Computed values

With r2SCAN+rVV10, we obtain for a-Si0.579C0.126N0.295:H (5 at.% H, 2.424 g/cc) (remark: a learned potential made the glass) a hydrostatic pressure of -4.2 GPa.
With r2SCAN+rVV10, we obtain for a-SiC0.806N0.972 (2.756 g/cc) (remark: a learned potential made the glass) a hydrostatic pressure of -3.2 GPa.